formula  space group  system  observed  functional  result
PtCa2O4  Cmmm  -  -  r2SCAN  lattice thermal conductivity in its best direction at 300 K by the Boltzmann equation in r2SCAN 42.84 W/(m K)
Li2ZnGeO4  Pc  -  -  r2SCAN  lattice thermal conductivity in its best direction at 300 K by the Boltzmann equation in r2SCAN 15.25 W/(m K)
zinc-blende ZnTe  -  temperature: 300  thermal conductivity 0.18 W/(cm K), or 18 W/(m K) (300 K, lattice part)  r2SCAN+rVV10  lattice thermal conductivity in its best direction at 300 K by the Boltzmann equation in r2SCAN 20.56 W/(m K); mean lattice thermal conductivity with one isotope of each element at 300 K by the Boltzmann equation in r2SCAN 21.50 W/(m K); share of the heat-carrying phonons' scattering that is by four-phonon collisions at 300 K by the Boltzmann equation in r2SCAN 27.0 %; free path beyond which half of the heat is carried at 300 K by the Boltzmann equation in r2SCAN 457.7 nm; lattice thermal conductivity along a at 300 K by the Boltzmann equation in r2SCAN 20.56 W/(m K); lattice thermal conductivity along b at 300 K by the Boltzmann equation in r2SCAN 20.56 W/(m K)
InMg2AgS4  Pmn2_1  temperature: 300  -  r2SCAN+rVV10  lattice thermal conductivity in its best direction at 300 K by the Boltzmann equation in r2SCAN 2.78 W/(m K); mean lattice thermal conductivity with one isotope of each element at 300 K by the Boltzmann equation in r2SCAN 2.28 W/(m K); share of the heat-carrying phonons' scattering that is by four-phonon collisions at 300 K by the Boltzmann equation in r2SCAN 22.3 %; free path beyond which half of the heat is carried at 300 K by the Boltzmann equation in r2SCAN 53.0 nm; lattice thermal conductivity along a at 300 K by the Boltzmann equation in r2SCAN 2.78 W/(m K); lattice thermal conductivity along b at 300 K by the Boltzmann equation in r2SCAN 1.85 W/(m K)
TaLi3Te4  P-43m  temperature: 300  -  r2SCAN  lattice thermal conductivity in its best direction at 300 K by the Boltzmann equation in r2SCAN 1.04 W/(m K); mean lattice thermal conductivity with one isotope of each element at 300 K by the Boltzmann equation in r2SCAN 1.04 W/(m K); share of the heat-carrying phonons' scattering that is by four-phonon collisions in r2SCAN at 300 K 46 %; free path beyond which half of the heat is carried at 300 K by the Boltzmann equation in r2SCAN 46.5 nm; lattice thermal conductivity along a at 300 K by the Boltzmann equation in r2SCAN 1.04 W/(m K); lattice thermal conductivity along b at 300 K by the Boltzmann equation in r2SCAN 1.04 W/(m K)
ZrCu2Se2S  C2/m  -  -  r2SCAN  lattice thermal conductivity in its best direction at 300 K by the Boltzmann equation in r2SCAN 2.12 W/(m K)
In2Ca2O5  Pnma  -  -  r2SCAN  lattice thermal conductivity in its best direction at 300 K by the Boltzmann equation in r2SCAN 4.35 W/(m K); ratio of the lattice thermal conductivity to the linear expansion at 300 K in r2SCAN 0.47 MW/m
Al3CoO6  R3  temperature: 300, grain: 20  -  r2SCAN  lattice thermal conductivity in its best direction at 300 K by the Boltzmann equation in r2SCAN 37.86 W/(m K); mean lattice thermal conductivity with one isotope of each element at 300 K by the Boltzmann equation in r2SCAN 35.85 W/(m K); share of the heat-carrying phonons' scattering that is by four-phonon collisions at 300 K by the Boltzmann equation in r2SCAN 2.0 %; free path beyond which half of the heat is carried at 300 K by the Boltzmann equation in r2SCAN 74.1 nm; lattice thermal conductivity along a at 300 K by the Boltzmann equation in r2SCAN 34.79 W/(m K); lattice thermal conductivity along b at 300 K by the Boltzmann equation in r2SCAN 34.79 W/(m K)
K3V5O14  P-1  temperature: 300  -  r2SCAN+rVV10  lattice thermal conductivity in its best direction at 300 K by the Boltzmann equation in r2SCAN 1.00 W/(m K); mean lattice thermal conductivity with one isotope of each element at 300 K by the Boltzmann equation in r2SCAN 0.82 W/(m K); share of the heat-carrying phonons' scattering that is by four-phonon collisions at 300 K by the Boltzmann equation in r2SCAN 9.6 %; free path beyond which half of the heat is carried at 300 K by the Boltzmann equation in r2SCAN 17.2 nm; lattice thermal conductivity along a at 300 K by the Boltzmann equation in r2SCAN 0.62 W/(m K); lattice thermal conductivity along b at 300 K by the Boltzmann equation in r2SCAN 0.89 W/(m K)
AgZnGaS3  Cm  -  -  r2SCAN+rVV10  lattice thermal conductivity in its best direction at 300 K by the Boltzmann equation in r2SCAN 3.63 W/(m K)
Cs2Pd3S4  Fmmm  -  -  r2SCAN  lattice thermal conductivity in its best direction at 300 K by the Boltzmann equation in r2SCAN 3.96 W/(m K)
Al6Mg5O14  P-1  temperature: 300  -  r2SCAN  lattice thermal conductivity in its best direction at 300 K by the Boltzmann equation in r2SCAN 12.88 W/(m K); mean lattice thermal conductivity with one isotope of each element at 300 K by the Boltzmann equation in r2SCAN 11.82 W/(m K); share of the heat-carrying phonons' scattering that is by four-phonon collisions at 300 K by the Boltzmann equation in r2SCAN 3.9 %; free path beyond which half of the heat is carried at 300 K by the Boltzmann equation in r2SCAN 56.2 nm; lattice thermal conductivity along a at 300 K by the Boltzmann equation in r2SCAN 11.22 W/(m K); lattice thermal conductivity along b at 300 K by the Boltzmann equation in r2SCAN 12.83 W/(m K)